Crystal; Symmetry; Case; Method; Electron mobility in the cell [cm²/(V s)]; μp in the cell [cm²/(V s)]
calcium lead tin telluride (Ca2PbSnTe4); R-3m, #166; light: sun, lifetime: 1, gap: HSE06, bands: semilocal; AMSET (on r2SCAN's bands); 34.4; 54.7